rhombohedral Hf3Ti3Ir2 (R32) by r²SCAN+rVV10 => volume per atom 17 Å^3/atom
NbO2 (P21/c), (001) surface, 10.1 Å film by vdW-DF3-opt1 => surface electron affinity (EA) 4.4 eV